With HSE06, we obtain for CeP<sub>2</sub>Y in R-3m a theoretical band gap of 0.00 eV.